trigonal Cd2 Cl2 O1 (space group P-3m1) by r2SCAN+rVV10 => cell volume 95.70 Å³, number of formula units Z 1
cubic S4 Ta1 Tl3 (space group P-43m) by HSEsol => cell volume (Z = 1) 277.4 Å³
ZrNbN2 (space group P-6m2) by DFT (PBEsol) => cell volume (4 atoms) 44.20 Å³
monoclinic C9H16N3O2P (space group P2_1) by r2SCAN+rVV10 => cell volume (Z = 2) 510.3 Å³, volume per atom 8.230 Å³